Simulation summary

Compound & Symmetry & Functional & Result \\
\hline
B20-type rhodium germanide & - & HSE06 + SOC & S_undoped(300 K) 16 uV/K; S_undoped(600 K) 31 uV/K; S_undoped(900 K) 32 uV/K \\
monoclinic Ba₃In₂P₄ & C2/c, #15 & r2SCAN + SOC & Seebeck coefficient S of the undoped material in its most conductive direction at 900 K 414 uV/K; 900 K undoped thermopower along the axis of second-highest σ -422 uV/K; undoped Seebeck coefficient along the third-best conducting direction at 900 K -75 uV/K \\